Task: estimate the r²SCAN result for SrLa2O4 (Fd-3m, No. 227).
Answer: unit cell volume 1099 Å³, number of atoms in the cell 56 and volume per atom 19.63 Å³

Q: What does r²SCAN give for Fe3CoAl4 (P4/mmm, No. 123)?
A: The unit cell volume (Z = 1) is 98.00 Å³.

Q: What does r²SCAN give for Ir2RhAl4 (R-3m, No. 166)?
A: The unit cell volume (hexagonal axes) is 309.8 Å³, the number of formula units Z is 3 and the volume per atom is 14.75 Å³.

Task: estimate the GGA-PBEsol result for YPdMgGe2 (I-4m2, No. 119).
Answer: unit cell volume (10 atoms) 184.3 Å³

Q: What does r²SCAN give for PaC (Fm-3m, No. 225)?
A: The unit cell volume is 131.6 Å³, the number of formula units Z is 4 and the volume per atom is 16.45 Å³.

Q: What does r²SCAN give for AgNbO3 (C2/m, No. 12)?
A: The unit cell volume is 642.4 Å³ and the number of formula units Z is 8.

Task: estimate the r2SCAN+rVV10 result for CsInSBr2 (Cm).
Answer: unit cell volume (Z = 4) 677.6 Å³

Q: What does GGA-PBEsol give for NaAu2Ni2P4 (P-3m1, No. 164)?
A: The unit cell volume is 153.0 Å³ and the number of atoms in the cell is 9.

Task: estimate the GGA-PBEsol result for BaSrW2O6 (P4/mmm, No. 123).
Answer: unit cell volume 128.3 Å³ and number of formula units Z 1

Task: estimate the r²SCAN result for Sc3PdGa3Si2 (P-62m, No. 189).
Answer: unit cell volume (9 atoms) 151.7 Å³

Task: estimate the GGA-PBEsol result for Ru2NiSn3 (Cmmm, No. 65).
Answer: unit cell volume 221.4 Å³ and number of atoms in the cell 12

Task: estimate the GGA-PBEsol result for SrTaO2 (C2/m).
Answer: unit cell volume 102.8 Å³ and number of atoms in the cell 8

Q: What does r²SCAN give for TiP (I41md, No. 109)?
A: The unit cell volume (Z = 4) is 125.0 Å³.

Task: estimate the r2SCAN+rVV10 result for Na3LaBi2 (P-3m1, No. 164).
Answer: unit cell volume 175.9 Å³ and number of atoms in the cell 6

Q: What does MACE-MPA-0 (machine-learned potential) give for Sr2ZrHfO6 (P4/mmm)?
A: The unit cell volume is 144.9 Å³ and the number of formula units Z is 1.

Task: estimate the SevenNet-l3i5 (machine-learned potential) result for La2ZnO2 (I4/mmm, No. 139).
Answer: unit cell volume 230.5 Å³ and number of atoms in the cell 10

Q: What does SevenNet-0 (machine-learned potential) give for AgCuAl2 (P3m1, No. 156)?
A: The unit cell volume (Z = 1) is 61.51 Å³ and the volume per atom is 15.38 Å³.

Q: What does MACE-MPA-0 (machine-learned potential) give for CaHgO2 (P63/mmc, No. 194)?
A: The unit cell volume is 144.3 Å³, the number of atoms in the cell is 8 and the volume per atom is 18.04 Å³.

Task: estimate the r²SCAN result for Ti2Ni2SnSb (I-42d, No. 122).
Answer: unit cell volume (24 atoms) 411.8 Å³

Task: estimate the r2SCAN+rVV10 result for Na3Al2Sn2Bi (Cmcm).
Answer: unit cell volume 843.2 Å³ and number of formula units Z 4

Q: What does GGA-PBEsol give for HfTa2TiO8 (Cmm2)?
A: The unit cell volume (24 atoms) is 279.7 Å³.

Task: estimate the GGA-PBEsol result for HfTiN2 (P4/mmm, No. 123).
Answer: unit cell volume 41.78 Å³ and number of formula units Z 1

Q: What does rVV10 give for ErBiW2O9 (Pnma, No. 62)?
A: The unit cell volume (Z = 4) is 730.1 Å³.

Task: estimate the r²SCAN result for KNaSn2I6 (R3).
Answer: unit cell volume (hexagonal axes, 30 atoms) 1299 Å³ and volume per atom 43.31 Å³